Calculated properties

Calculations on KRb3F8 in Immm with r2SCAN+D3(BJ)-ATM (remark: doubtful: the cell and its end members may not have kept one structure) yield an energy of mixing from RbF2 and KF2 in the I4/mmm structure of 3.596 meV/atom.